Calculated properties

formula; space group; method; result; experiment
Y4AlGe4; C2/m, #12; r²SCAN; "E_hull 8 meV/atom; crystal binding energy relative to isolated atoms 4.84 eV atom⁻¹; Fermi-level density of states 0.40 per eV per atom; unenhanced Sommerfeld coefficient γ 8.55 mJ/(mol K²); theoretical density 5.66 g/cm3"; -
Cu2SeBr3; C2/m, #12; r²SCAN+rVV10; "E_hull 90 meV/atom; crystal binding energy relative to isolated atoms 2.84 eV atom⁻¹; Fermi-level density of states 0.43 per eV per atom; unenhanced Sommerfeld coefficient γ 6.12 mJ/(mol K²); theoretical density 4.66 g/cm3"; -
Ti4InSn; C2/m; r²SCAN; "E_hull 41 meV/atom; crystal binding energy relative to isolated atoms 4.34 eV atom⁻¹; Fermi-level density of states 0.64 per eV per atom; unenhanced Sommerfeld coefficient γ 9.12 mJ/(mol K²); theoretical density 6.43 g/cm3; spin-orbit-corrected formation energy per atom -0.277 eV atom⁻¹"; -
chrysoberyl (BeAl2O4); -; r²SCAN; "phonon entropy at 50 K 0.7 J/(mol K); phonon entropy at 100 K 5.6 J/(mol K); phonon entropy at 200 K 31.5 J/(mol K); phonon entropy at 298 K 65.1 J/(mol K); phonon entropy at 600 K 156.1 J/(mol K); phonon entropy at 1000 K 237.3 J/(mol K)"; standard entropy = 15.84 cal/(mol K) (298 K)
Mg2Pd5P2; P4/mmm, #123; r²SCAN; "E_hull 0.0 meV/atom; crystal binding energy relative to isolated atoms 4.09 eV atom⁻¹; Fermi-level density of states 0.21 per eV per atom; unenhanced Sommerfeld coefficient γ 4.41 mJ/(mol K²); theoretical density 7.75 g/cm3"; -
Y3Pd4Zn7; C2/m, #12; r²SCAN; "E_hull 26 meV/atom; crystal binding energy relative to isolated atoms 3.42 eV atom⁻¹; Fermi-level density of states 0.45 per eV per atom; unenhanced Sommerfeld coefficient γ 14.8 mJ/(mol K²); theoretical density 7.72 g/cm3"; -
Cr3Mn2N; P41, #76; r²SCAN; "E_hull 141 meV/atom; crystal binding energy relative to isolated atoms 3.76 eV atom⁻¹; Fermi-level density of states 0.34 per eV per atom; unenhanced Sommerfeld coefficient γ 4.80 mJ/(mol K²); theoretical density 6.44 g/cm3"; -
CuCr5Se8; F-43m; r²SCAN; "CV at 50 K 94 J/(mol K); CV at 100 K 217 J/(mol K); CV at 200 K 305 J/(mol K); CV at 298 K 328 J/(mol K); CV at 600 K 344 J/(mol K); CV at 1000 K 347 J/(mol K)"; -